Calculated properties

With DFT-r2SCAN, we obtain for La2SnO (P21/c) a net magnetisation of 0.00 μB per formula unit.

With r2SCAN+rVV10, we obtain for rhombohedral Co3Te8 (R-3) a net magnetic moment of 0.93 μB/formula unit.

With r2SCAN+D3(BJ)+SOC, we obtain for triclinic C14H10Cl4FeO2S7 (P-1) (remark: other calculations of this phase find no net moment) a total spin moment of 4.99 μB per formula unit.

Calculations on tetragonal Rb2Ag3Cl8 (P4/mmm) with r2SCAN+rVV10 yield a magnetic moment of 0.00 μB per formula unit.

Calculations on monoclinic MoSi2O7 (Cc) with DFT-r2SCAN yield a net magnetisation per formula unit of 0.00 μ_B.

With DFT-r2SCAN, we obtain for trigonal CsK2NaV2O6F2 (P-3m1) a net magnetisation per formula unit of 0.00 μ_B.

With HSE12s, we obtain for cubic BaSrFe2O6 (Fm-3m) (remark: another spin order may be lower) a total spin moment per formula unit of 8.0 μB.

Calculations on NZP-type CsZr2(PO4)3 with r2SCAN+rVV10 yield a magnetic moment per formula unit of 0.00 μB.

With DFT-r2SCAN, we obtain for tetragonal Li2B4O7 (I41cd) a magnetic moment per formula unit of 0.00 μB.

With SCAN, we obtain for cubic Fe3PdO (Pm-3m) (remark: another spin order may be lower) a total magnetic moment of 8.61 μB/formula unit.

Calculations on trigonal CuCo2Ni (P3m1) with DFT-PBEsol (remark: another spin order may be lower) yield a magnetic moment of 3.86 μB/formula unit.

Calculations on orthorhombic LaYGa2O6 (Pmc21) with DFT-HSE06 yield a magnetic moment of 0.00 μB/formula unit.

Calculations on rhombohedral Ca4ZnSe5 (R3m) with r2SCAN+rVV10 yield a total magnetic moment of 0.00 μB per formula unit.

With DFT-r2SCAN, we obtain for monoclinic SrAlF5 (P21/c) a magnetic moment of 0.00 μB per formula unit.

Calculations on orthorhombic Zn2GaO2N (Cmc21) with r2SCAN+rVV10 yield a total magnetic moment per formula unit of 0.00 μB.

Calculations on tetragonal Ba2CuF6 (I4/mmm) with DFT-r2SCAN (remark: other calculations of this phase find no net moment) yield a total spin moment of 1.00 μB per formula unit.